First-principles data

According to r2SCAN with spin–orbit coupling, tetragonal Bi₂Ca₄Te [I4̄2d] (remark: The undoped crystal's own electrons and holes change the coefficient by 10 μV/K or more up to 10¹⁸ per cm³ at 900 K, and the second set's often at heavier doping and lower temperature too. Those values hang on the gap, and on giving electrons and holes the same relaxation time. r2SCAN usually makes a gap too narrow. HSE06 gives these bands a gap of 1.19 eV) has an intrinsic Seebeck coefficient at 600 K of 583 μV K⁻¹ and an intrinsic Seebeck coefficient at 900 K of 408 μV K⁻¹. At the r2SCAN with spin–orbit coupling level, AgInTe2 [I-42d] (remark: The undoped crystal's own electrons and holes change the coefficient by 10 μV/K or more up to 10¹⁸ per cm³ at 600 K and up to 10¹⁹ at 900 K, and the second set's often at heavier doping and lower temperature too. Those values, of which some even have their sign reversed, hang on the gap, and on giving electrons and holes the same relaxation time. r2SCAN usually makes a gap too narrow. HSE06 gives these bands a gap of 0.79 eV) shows an intrinsic Seebeck coefficient at room temperature of -518 μV K⁻¹, an intrinsic Seebeck coefficient at 600 K of -258 μV K⁻¹ and an intrinsic Seebeck coefficient at 900 K of -169 μV K⁻¹.